{"compound": "Mg2FeVO6", "space_group": "P4/mmm", "method": "PET-OMat-S (machine-learned potential)", "cell volume V [Å³]": 109.6, "number of formula units Z": 1, "volume per atom [Å³]": 10.96}
{"compound": "TiMo2S3Se3", "space_group": "P3m1", "method": "optB88-vdW", "cell volume V (9 atoms) [Å³]": 182.0, "volume per atom [Å³]": 20.22}
{"compound": "tetragonal LaAgSb2", "space_group": "P4/nmm, tetragonal", "method": "r2SCAN+rVV10", "conventional cell volume [Å³]": 211.4, "number of formula units Z": 2}
{"compound": "LaCuAl6", "space_group": "P4/mmm", "method": "PET-OMAD-S (machine-learned potential)", "volume of the conventional unit cell [Å³]": 149.8, "number of formula units Z": 1}
{"compound": "alpha-BeCl2", "space_group": "Ibam, orthorhombic", "method": "HSE06", "volume of the conventional unit cell [Å³]": 350.2, "number of atoms in the cell": 12}
{"compound": "orthorhombic SbNbO4", "space_group": "Cmmm, orthorhombic", "method": "PBE", "conventional cell volume (12 atoms) [Å³]": 168.2}
{"compound": "CeP2O7", "space_group": "P212121", "method": "r2SCAN", "cell volume (Z = 4) [Å³]": 660.4}
{"compound": "Zr3Pt4Si4", "space_group": "Immm", "method": "r2SCAN", "cell volume V [Å³]": 357.5, "number of atoms in the cell": 22, "volume per atom [Å³]": 16.25}
{"compound": "Hf2Zr2NbC3N2", "space_group": "Imm2", "method": "PET-OMat-S (machine-learned potential)", "cell volume V (20 atoms) [Å³]": 243.5}
{"compound": "rhombohedral NaGaIn2Cl6", "space_group": "R-3, rhombohedral", "method": "rev-vdW-DF2", "unit cell volume (hexagonal axes, Z = 3) [Å³]": 767.9}
{"compound": "InAl3As4", "space_group": "P-43m", "method": "r2SCAN", "unit-cell volume [Å³]": 193.0, "number of atoms in the cell": 8, "volume per atom [Å³]": 24.12}
{"compound": "tetragonal Mn3Co4Ge", "space_group": "P4/mmm, tetragonal", "method": "r2SCAN", "volume of the conventional unit cell (8 atoms) [Å³]": 92.76, "volume per atom [Å³]": 11.60}
{"compound": "Ge5S2Se2Te", "space_group": "R3m", "method": "r2SCAN", "unit cell volume (hexagonal axes, 30 atoms) [Å³]": 707.3}
{"compound": "cubic CaWF6", "space_group": "Fm-3m, cubic", "method": "rSCAN", "cell volume V [Å³]": 597.5, "number of atoms in the cell": 32}
{"compound": "rhombohedral CaCu4P2", "space_group": "R-3m, rhombohedral", "method": "PBEsol", "unit cell volume (hexagonal axes) [Å³]": 301.3, "number of atoms in the cell": 21}
{"compound": "rhombohedral Fr2CsTe2", "space_group": "R-3m, rhombohedral", "method": "r2SCAN+rVV10", "unit-cell volume (hexagonal axes) [Å³]": 1551, "number of atoms in the cell": 30}
{"compound": "BeCdZn3Se5", "space_group": "Imm2", "method": "optPBE-vdW", "conventional cell volume (Z = 2) [Å³]": 473.6}
{"compound": "monoclinic Sc2CrFeSi2C", "space_group": "Cm, monoclinic", "method": "r2SCAN", "unit cell volume (Z = 2) [Å³]": 198.4, "volume per atom [Å³]": 14.17}
{"compound": "tetragonal Ca2Se3", "space_group": "I41md, tetragonal", "method": "HSE06", "volume of the conventional unit cell [Å³]": 498.9, "number of formula units Z": 4}
{"compound": "orthorhombic Y3Mn8B6", "space_group": "Fmmm, orthorhombic", "method": "PBE", "unit cell volume (Z = 4) [Å³]": 822.8, "volume per atom [Å³]": 12.10}
{"compound": "hexagonal ordered Sn0.5Ge0.5", "space_group": "P63mc, hexagonal", "method": "GFN1-xTB (tight binding)", "volume of the conventional unit cell (4 atoms) [Å³]": 113.1, "volume per atom [Å³]": 28.27}
{"compound": "orthorhombic Fe5Ni", "space_group": "Cmmm, orthorhombic", "method": "EAM (force field)", "volume of the unit cell [Å³]": 135.9, "number of atoms in the cell": 12}
{"compound": "orthorhombic Ca2PbTe3", "space_group": "Immm, orthorhombic", "method": "PBEsol", "unit cell volume (12 atoms) [Å³]": 385.5}
{"compound": "tetragonal Co3Pd5", "space_group": "P4/mmm, tetragonal", "method": "r2SCAN", "unit-cell volume (Z = 1) [Å³]": 109.0}